Computed values

Formula, Space group, Case, Functional, Remark, Result, experimental value
Sc3AlO6, #36, -, r²SCAN, -, elastic tensor component C11 354 GPa; elastic tensor component C12 79.3 GPa; elastic tensor component C13 101 GPa; elastic tensor component C22 292 GPa; elastic tensor component C23 98.2 GPa; elastic tensor component C33 398 GPa, -
FePd5Cu2, #42, -, r²SCAN, -, net magnetic moment μ 0.55 μ_B/atom, -
K3Mo2Cl9, #176, (20-21) facet, r2SCAN+U+rVV10, -, specific surface energy 0.20 J m⁻², -
K2BaSrCl6, P21/c, -, r2SCAN+rVV10, -, ⟨V_Bader⟩(K) 22.4 Å3; ⟨V_Bader⟩(Ba) 27.3 Å3; ⟨V_Bader⟩(Sr) 18.6 Å3; ⟨V_Bader⟩(Cl) 39.0 Å3, -
chalcopyrite CuGaTe2, I-42d, "Li substituting for Ga, 1 in 8", GGA-PBEsol, -, substitution energy -0.23 eV, -
CeRu3Si2, P6/mmm, -, r²SCAN, -, Ce 5d PDOS at E_F (states/eV/Ce atom) 0.59; Ce 4f PDOS at E_F (states/eV/Ce atom) 2.13; Ru 4d PDOS at E_F (states/eV/Ru atom) 0.66; Si 3p PDOS at E_F (states/eV/Si atom) 0.19, -
NaErS2, R-3m, "Cl on S's site, in the growth that favours it most", r2SCAN with HSE06 band edges, further charges may be stable, charge-state +1 formation energy (E_F at the VB maximum) -2.25 eV; charge-state 0 formation energy (E_F at the VB maximum) 0.95 eV, -
Ba2ZnGaN, #11, -, r2SCAN+rVV10, -, number of electrons in occupied 4p states per Ga atom 2.8; occupied Ga 4p band center relative to the Fermi level -1.02 eV; number of electrons in occupied 2p states per N atom 4.7; occupied N 2p band center relative to the Fermi level -1.83 eV, -
Nb2W2MoC5, #156, -, r²SCAN, -, N(E) within ~0.4 eV of E_F 0.407 states/eV per atom, -
Sc2Zr6SO, #225, -, HSE06, doubtful: it includes the strain energy of another functional's geometry, formation energy from the elements -0.97 eV/atom, -
Sr5FeMo4O15, #1, -, r²SCAN, -, Curie-Weiss temperature θ_CW -185 K, -
FeBr2, #164, -, LDA, -, formation energy from the elements -0.27 eV/atom, formation enthalpy -0.8676 eV/atom (298 K)
KNCO, #160, -, GGA-PBEsol, -, computed lowest direct bandgap 4.684 eV, -
SrPd2Zn2, #139, -, r²SCAN, -, net magnetic moment μ 0.00 μ_B/atom, -
In2Br3I3, #174, at 3 GPa, LDA, -, cell volume per atom 29.3 Å^3/atom, -
ZrCoAu, Cmcm, -, r²SCAN, "metallic, and in good metals electrons carry most of the heat", bulk-to-shear modulus ratio 2.61; compressional wave velocity 4.46 km/s; v_t 2.25 km/s; v_m 2.52 km/s; θ_D 293 K; glass limit of κ_lat 0.76 W/m-K, -
YScN2, #59, -0.75% biaxial strain in the (001) plane, r²SCAN, -, lowest Γ-point phonon frequency excluding acoustic modes (imaginary reported as negative) 150.3 1/cm, -
In6WO12, R-3, Eu on In's site, r2SCAN with HSE06 band edges, -, PL band width W(300 K) for electron capture by the +1 state 0.48 eV, -
TaPd2Al, P4/mmm, +1% biaxial strain in the (001) plane, r²SCAN, without LO-TO splitting, top zone-centre optical mode 294 1/cm, -
KAl(BH4)4, #70, holes, r2SCAN + spin-orbit coupling, -, thermopower at 600 K for a doping level of 1e+18 cm⁻³ 782 μV K⁻¹; thermopower at 600 K for a doping level of 1e+19 cm⁻³ 584 μV K⁻¹; thermopower at 600 K for a doping level of 1e+20 cm⁻³ 386 μV K⁻¹; thermopower at 600 K for a doping level of 1e+21 cm⁻³ 192 μV K⁻¹, -
Ba2ZrTiO6, Fm-3m, -, r²SCAN, -, Fröhlich binding energy for holes 264 meV; electron Fröhlich polaron binding energy 179 meV, -
La2PtO4, I4/mmm, -, r²SCAN, -, La 5d PDOS at E_F (states/eV/La atom) 0.020; La 4f PDOS at E_F (states/eV/La atom) 0.005; Pt 5d PDOS at E_F (states/eV/Pt atom) 0.82; O 2p PDOS at E_F (states/eV/O atom) 0.14, -
"tin dioxide (100) (P42/mnm) covered by cobalt monoboride (001) (Pnma), lattice match 2", -, -, r2SCAN+rVV10, -, shortest distance across the interface 1.32 Å; interface dipole -1.25 eV, -
CdZnTe2(100) (P-4m2) [zincblende (110)] covered by ThGe(100) (Fm-3m), -, -, r2SCAN+rVV10, this method failed a lab check: work of separation, work of separation (WoS) 0.993 J m⁻², -